Q: What does DFT-HSE06 give for GaSrP (Pnma) (remark: without scattering by electrons; metallic, and in good metals electrons carry most of the heat; the lattice part leaves out scattering by electrons, so may be too high)?
A: The lattice thermal conductivity along a at 300 K by the Boltzmann equation in HSE06 is 3.23 W/(m K), the lattice thermal conductivity along b at 300 K by the Boltzmann equation in HSE06 is 5.30 W/(m K), the lattice thermal conductivity along c at 300 K by the Boltzmann equation in HSE06 is 3.25 W/(m K), the mean lattice thermal conductivity with one isotope of each element at 300 K by the Boltzmann equation in HSE06 is 3.94 W/(m K) and the lattice thermal conductivity in its best direction at 300 K by the Boltzmann equation in HSE06 is 5.30 W/(m K).

Q: What does DFT-HSE06 give for VS (vanadium monosulfide) (P6₃/mmc) (remark: without scattering by spins)?
A: The lattice thermal conductivity along a at 300 K by the Boltzmann equation in HSE06 is 24.04 W/(m K), the lattice thermal conductivity along b at 300 K by the Boltzmann equation in HSE06 is 24.04 W/(m K), the lattice thermal conductivity along c at 300 K by the Boltzmann equation in HSE06 is 27.14 W/(m K), the mean lattice thermal conductivity with one isotope of each element at 300 K by the Boltzmann equation in HSE06 is 25.21 W/(m K) and the lattice thermal conductivity in its best direction at 300 K by the Boltzmann equation in HSE06 is 27.14 W/(m K).